Simulation summary

compound  space group  method  magnetic moment [μB per formula unit]
iron chromium oxide (FeCrO$_3$)  R$\bar{3}$, No. 148  r2SCAN meta-GGA  0.00
BaTeO$_4$ (barium tellurate)  Pbcn, No. 60  r2SCAN meta-GGA  0.00
Al$_2$Ge$_2$O$_7$  C2/c, No. 15  r²SCANh  0.00
lithium barium phosphide (LiBaP)  P$\bar{6}$m2, No. 187  LAK  0.00